{"compound": "tetragonal Ag₂HgSiS₄", "space_group": "I4̄2m", "method": "HSE06 + spin-orbit coupling", "intrinsic thermopower at 900 K [μV/K]": -595}
{"compound": "tetragonal ordered CuIn₀.₅Ga₀.₅S₂", "space_group": "I4̄", "method": "HSE06 + spin-orbit coupling", "intrinsic thermopower at 900 K [μV/K]": -574}
{"compound": "orthorhombic Ba₂MgAsP", "space_group": "Cmc2₁", "method": "HSE06 + spin-orbit coupling", "thermopower S (undoped, a direction, 900 K) [μV/K]": -490, "Seebeck tensor component S_bb at 900 K without doping [μV/K]": -141, "intrinsic S_cc(900 K) [μV/K]": -423}
{"compound": "monoclinic Ag₂ZnSnTe₃S", "space_group": "Cm", "method": "r2SCAN + spin-orbit coupling", "remark": "The undoped crystal's own electrons and holes change the coefficient by 10 μV/K or more up to 10¹⁹ per cm³ at 300 K, up to 10²⁰ at 600 K and up to 10²⁰ at 900 K, and the second set's often at heavier doping and lower temperature too. Those values, of which some even have their sign reversed, hang on the gap, and on giving electrons and holes the same relaxation time. r2SCAN usually makes a gap too narrow. HSE06 gives these bands a gap of 0.39 eV", "thermoelectric power of the undoped crystal along its least conducting principal axis at room temperature [μV/K]": -76, "thermoelectric power of the undoped crystal along its least conducting principal axis at 600 K [μV/K]": -83, "thermoelectric power of the undoped crystal along its least conducting principal axis at 900 K [μV/K]": -70}
{"compound": "MgB4", "space_group": "Pnma", "method": "r2SCAN + spin-orbit coupling", "remark": "The undoped crystal's own electrons and holes change the coefficient by 10 μV/K or more up to 10¹⁸ per cm³ at 600 K and up to 10¹⁹ at 900 K, and the second set's often at heavier doping and lower temperature too. Those values hang on the gap, and on giving electrons and holes the same relaxation time. r2SCAN usually makes a gap too narrow. HSE06 gives these bands a gap of 0.67 eV", "thermopower S (undoped, a direction, 300 K) [μV/K]": 738, "thermopower S (undoped, a direction, 600 K) [μV/K]": 407, "thermopower S (undoped, a direction, 900 K) [μV/K]": 293, "Seebeck tensor component S_bb at room temperature without doping [μV/K]": -541, "Seebeck tensor component S_bb at 600 K without doping [μV/K]": -317, "Seebeck tensor component S_bb at 900 K without doping [μV/K]": -236}
{"compound": "orthorhombic Ba₂Ge", "space_group": "Pnma", "method": "HSE06 + spin-orbit coupling", "thermopower S (undoped, a direction, 300 K) [μV/K]": -345, "thermopower S (undoped, a direction, 600 K) [μV/K]": -151, "thermopower S (undoped, a direction, 900 K) [μV/K]": -102, "Seebeck tensor component S_bb at room temperature without doping [μV/K]": 78, "Seebeck tensor component S_bb at 600 K without doping [μV/K]": 49}
{"compound": "InAsSe", "space_group": "Pnma", "method": "r2SCAN + spin-orbit coupling", "remark": "The undoped crystal's own electrons and holes change the coefficient by 10 μV/K or more up to 10¹⁸ per cm³ at 900 K, and the second set's often at heavier doping and lower temperature too. Those values hang on the gap, and on giving electrons and holes the same relaxation time. r2SCAN usually makes a gap too narrow. HSE06 gives these bands a gap of 1.22 eV", "Seebeck tensor component S_bb at 600 K without doping [μV/K]": -603, "Seebeck tensor component S_bb at 900 K without doping [μV/K]": -421, "intrinsic S_cc(900 K) [μV/K]": -224}
{"compound": "tetragonal BiOI", "space_group": "P4/nmm", "method": "r2SCAN + spin-orbit coupling", "intrinsic thermopower at 900 K [μV/K]": -450}
{"compound": "CdSb-type ZnAs", "method": "HSE06 + spin-orbit coupling", "thermopower S (undoped, a direction, 600 K) [μV/K]": -304, "thermopower S (undoped, a direction, 900 K) [μV/K]": -218, "Seebeck tensor component S_bb at 600 K without doping [μV/K]": -452, "Seebeck tensor component S_bb at 900 K without doping [μV/K]": -316, "intrinsic S_cc(600 K) [μV/K]": 55, "intrinsic S_cc(900 K) [μV/K]": 47}
{"compound": "tetragonal Ag₂CuTaTe₄", "space_group": "P4̄2m", "method": "HSE06 + spin-orbit coupling", "intrinsic thermopower at 900 K [μV/K]": 421}
{"compound": "tetragonal ordered InAs₀.₅P₀.₅", "space_group": "P4̄m2", "method": "HSE06 + spin-orbit coupling", "thermopower S (undoped, a direction, 600 K) [μV/K]": -514, "thermopower S (undoped, a direction, 900 K) [μV/K]": -324, "intrinsic S_cc(600 K) [μV/K]": -519, "intrinsic S_cc(900 K) [μV/K]": -329}
{"compound": "monoclinic Ca₃Al₂P₄", "space_group": "C2/c", "method": "HSE06 + spin-orbit coupling", "intrinsic S(900 K) along the σ_max axis [μV/K]": 466}
{"compound": "rhombohedral GeP₂Se₆", "space_group": "R3", "method": "r2SCAN + spin-orbit coupling", "remark": "The undoped crystal's own electrons and holes change the coefficient by 10 μV/K or more up to 10¹⁸ per cm³ at 600 K and up to 10²⁰ at 900 K, and the second set's often at heavier doping and lower temperature too. Those values, of which some even have their sign reversed, hang on the gap, and on giving electrons and holes the same relaxation time. r2SCAN usually makes a gap too narrow. HSE06 gives these bands a gap of 1.01 eV", "intrinsic thermopower at 600 K [μV/K]": -334, "intrinsic thermopower at 900 K [μV/K]": -217}
{"compound": "orthorhombic Na₂AuSb", "space_group": "Cmcm", "method": "HSE06 + spin-orbit coupling", "thermopower S (undoped, a direction, 300 K) [μV/K]": 266, "thermopower S (undoped, a direction, 600 K) [μV/K]": -72, "thermopower S (undoped, a direction, 900 K) [μV/K]": -134, "Seebeck tensor component S_bb at room temperature without doping [μV/K]": -429, "Seebeck tensor component S_bb at 600 K without doping [μV/K]": -229, "Seebeck tensor component S_bb at 900 K without doping [μV/K]": -70}
{"compound": "Ag2SnSe2S", "space_group": "Cmc21", "method": "HSE06 + spin-orbit coupling", "intrinsic thermopower at 600 K [μV/K]": -539, "intrinsic thermopower at 900 K [μV/K]": -352}
{"compound": "rhombohedral ordered In₀.₅Ga₀.₅O", "space_group": "R3̄m", "method": "r2SCAN + spin-orbit coupling", "remark": "The undoped crystal's own electrons and holes change the coefficient by 10 μV/K or more up to 10¹⁹ per cm³ at 300 K, up to 10²⁰ at 600 K and up to 10²⁰ at 900 K, and the second set's often at heavier doping and lower temperature too. Those values hang on the overlap, and on giving electrons and holes the same relaxation time. r2SCAN can close a real gap. HSE06 gives these bands a gap of 0.05 eV", "thermopower S (undoped, a direction, 300 K) [μV/K]": 50, "thermopower S (undoped, a direction, 600 K) [μV/K]": 54, "thermopower S (undoped, a direction, 900 K) [μV/K]": 44, "intrinsic S_cc(300 K) [μV/K]": -184, "intrinsic S_cc(600 K) [μV/K]": -223, "intrinsic S_cc(900 K) [μV/K]": -233}
{"compound": "tetragonal Ag₂BeGeSe₄", "space_group": "I4̄", "method": "r2SCAN + spin-orbit coupling", "remark": "The undoped crystal's own electrons and holes change the coefficient by 10 μV/K or more up to 10¹⁸ per cm³ at 900 K, and the second set's often at heavier doping and lower temperature too. Those values hang on the gap, and on giving electrons and holes the same relaxation time. r2SCAN usually makes a gap too narrow. HSE06 gives these bands a gap of 1.63 eV", "thermopower S (undoped, a direction, 600 K) [μV/K]": -639, "thermopower S (undoped, a direction, 900 K) [μV/K]": -428, "intrinsic S_cc(600 K) [μV/K]": -647, "intrinsic S_cc(900 K) [μV/K]": -455}
{"compound": "trigonal Ca₃TeS₂", "space_group": "P3̄m1", "method": "r2SCAN + spin-orbit coupling", "thermopower S (undoped, a direction, 900 K) [μV/K]": -130, "intrinsic S_cc(900 K) [μV/K]": -909}
{"compound": "BaHgS2", "space_group": "Pmc21", "method": "r2SCAN + spin-orbit coupling", "thermopower S (undoped, a direction, 900 K) [μV/K]": -615, "Seebeck tensor component S_bb at 900 K without doping [μV/K]": -729, "intrinsic S_cc(900 K) [μV/K]": -453}
{"compound": "AgHg2AlSe4", "space_group": "I-42m", "method": "r2SCAN + spin-orbit coupling", "remark": "The undoped crystal's own electrons and holes change the coefficient by 10 μV/K or more up to 10¹⁹ per cm³ at 600 K and up to 10²⁰ at 900 K, and the second set's often at heavier doping and lower temperature too. Those values, of which some even have their sign reversed, hang on the gap, and on giving electrons and holes the same relaxation time. r2SCAN usually makes a gap too narrow. HSE06 gives these bands a gap of 0.93 eV", "intrinsic thermopower at room temperature [μV/K]": -556, "intrinsic thermopower at 600 K [μV/K]": -262, "intrinsic thermopower at 900 K [μV/K]": -174}
{"compound": "tetragonal TaSiAs", "space_group": "P4/nmm", "method": "HSE06 + spin-orbit coupling", "intrinsic thermopower at room temperature [μV/K]": 7, "intrinsic thermopower at 600 K [μV/K]": 2, "intrinsic thermopower at 900 K [μV/K]": 0}
{"compound": "tetragonal Ta₃Ru₅B₂", "space_group": "P4/mbm", "method": "r2SCAN + spin-orbit coupling", "remark": "The undoped crystal's own electrons and holes change the coefficient by 10 μV/K or more up to 10²¹ per cm³ at 300 K, up to 10²¹ at 600 K and up to 10²¹ at 900 K, and the second set's often at heavier doping and lower temperature too. Those values, of which some even have their sign reversed, hang on the overlap, and on giving electrons and holes the same relaxation time. r2SCAN can close a real gap. HSE06 gives these bands no gap", "intrinsic thermopower at room temperature [μV/K]": -3, "intrinsic thermopower at 600 K [μV/K]": -5, "intrinsic thermopower at 900 K [μV/K]": -7}
{"compound": "rhombohedral Bi₃SbTe₆", "space_group": "R3̄m", "method": "r2SCAN + spin-orbit coupling", "remark": "The undoped crystal's own electrons and holes change the coefficient by 10 μV/K or more up to 10¹⁹ per cm³ at 300 K, up to 10²⁰ at 600 K and up to 10²⁰ at 900 K, and the second set's often at heavier doping and lower temperature too. Those values hang on the gap, and on giving electrons and holes the same relaxation time. r2SCAN usually makes a gap too narrow. HSE06 gives these bands a gap of 0.12 eV", "thermopower S (undoped, a direction, 300 K) [μV/K]": 48, "thermopower S (undoped, a direction, 600 K) [μV/K]": 6, "thermopower S (undoped, a direction, 900 K) [μV/K]": -11, "intrinsic S_cc(300 K) [μV/K]": 265, "intrinsic S_cc(600 K) [μV/K]": 206, "intrinsic S_cc(900 K) [μV/K]": 160}
{"compound": "SrAl2Ge2", "space_group": "P-3m1", "method": "HSE06 + spin-orbit coupling", "thermopower S (undoped, a direction, 300 K) [μV/K]": -90, "thermopower S (undoped, a direction, 600 K) [μV/K]": -102, "thermopower S (undoped, a direction, 900 K) [μV/K]": -109, "intrinsic S_cc(300 K) [μV/K]": 18, "intrinsic S_cc(600 K) [μV/K]": 47, "intrinsic S_cc(900 K) [μV/K]": 62}
{"compound": "CaMgSi", "space_group": "Pnma", "method": "HSE06 + spin-orbit coupling", "Seebeck tensor component S_bb at 900 K without doping [μV/K]": -148}
{"compound": "orthorhombic PtSiS", "space_group": "Pca2₁", "method": "r2SCAN + spin-orbit coupling", "intrinsic thermopower at 900 K [μV/K]": -225}
{"compound": "AgBiZnO4", "space_group": "Imma", "method": "r2SCAN + spin-orbit coupling", "remark": "The undoped crystal's own electrons and holes change the coefficient by 10 μV/K or more up to 10²¹ per cm³ at 300 K, up to 10²¹ at 600 K and up to 10²¹ at 900 K, and the second set's often at heavier doping and lower temperature too. Those values, of which some even have their sign reversed, hang on the overlap, and on giving electrons and holes the same relaxation time. r2SCAN can close a real gap. HSE06 gives these bands a gap of 0.37 eV; The holes are so heavy that they may hop rather than move in bands, which the calculation assumes", "intrinsic S_cc(300 K) [μV/K]": -43, "intrinsic S_cc(600 K) [μV/K]": -60, "intrinsic S_cc(900 K) [μV/K]": -68}
{"compound": "orthorhombic Pd₂As", "space_group": "Cmc2₁", "method": "r2SCAN + spin-orbit coupling", "remark": "The undoped crystal's own electrons and holes change the coefficient by 10 μV/K or more up to 10²¹ per cm³ at 300 K, up to 10²¹ at 600 K and up to 10²¹ at 900 K, and the second set's often at heavier doping and lower temperature too. Those values, of which some even have their sign reversed, hang on the overlap, and on giving electrons and holes the same relaxation time. r2SCAN can close a real gap. HSE06 gives these bands no gap", "intrinsic S_cc(300 K) [μV/K]": -11, "intrinsic S_cc(600 K) [μV/K]": -8, "intrinsic S_cc(900 K) [μV/K]": -5}
{"compound": "monoclinic YCuMgTe₃", "space_group": "P2₁/m", "method": "HSE06 + spin-orbit coupling", "intrinsic thermopower at 600 K [μV/K]": -17, "intrinsic thermopower at 900 K [μV/K]": -34}
{"compound": "Ca3Al2Ge2", "space_group": "Immm", "method": "r2SCAN + spin-orbit coupling", "remark": "The undoped crystal's own electrons and holes change the coefficient by 10 μV/K or more up to 10²¹ per cm³ at 300 K, up to 10²¹ at 600 K and up to 10²¹ at 900 K, and the second set's often at heavier doping and lower temperature too. Those values, of which some even have their sign reversed, hang on the overlap, and on giving electrons and holes the same relaxation time. r2SCAN can close a real gap. HSE06 gives these bands no gap", "intrinsic thermopower at room temperature [μV/K]": 0, "intrinsic thermopower at 600 K [μV/K]": -2, "intrinsic thermopower at 900 K [μV/K]": -4}
{"compound": "orthorhombic Sc₂Se₃", "space_group": "Fddd", "method": "r2SCAN + spin-orbit coupling", "remark": "The undoped crystal's own electrons and holes change the coefficient by 10 μV/K or more up to 10¹⁸ per cm³ at 900 K, and the second set's often at heavier doping and lower temperature too. Those values hang on the gap, and on giving electrons and holes the same relaxation time. r2SCAN usually makes a gap too narrow. HSE06 gives these bands a gap of 1.30 eV", "thermopower S (undoped, a direction, 600 K) [μV/K]": -91, "thermopower S (undoped, a direction, 900 K) [μV/K]": -91, "Seebeck tensor component S_bb at 600 K without doping [μV/K]": -62, "Seebeck tensor component S_bb at 900 K without doping [μV/K]": -49}
{"compound": "orthorhombic Ag₂GeSe₂S", "space_group": "Cmc2₁", "method": "r2SCAN + spin-orbit coupling", "remark": "The undoped crystal's own electrons and holes change the coefficient by 10 μV/K or more up to 10¹⁸ per cm³ at 600 K and up to 10¹⁹ at 900 K, and the second set's often at heavier doping and lower temperature too. Those values, of which some even have their sign reversed, hang on the gap, and on giving electrons and holes the same relaxation time. r2SCAN usually makes a gap too narrow. HSE06 gives these bands a gap of 1.05 eV", "thermopower S (undoped, a direction, 300 K) [μV/K]": -343, "thermopower S (undoped, a direction, 600 K) [μV/K]": -164, "thermopower S (undoped, a direction, 900 K) [μV/K]": -106, "Seebeck tensor component S_bb at room temperature without doping [μV/K]": -730, "Seebeck tensor component S_bb at 600 K without doping [μV/K]": -359, "Seebeck tensor component S_bb at 900 K without doping [μV/K]": -235}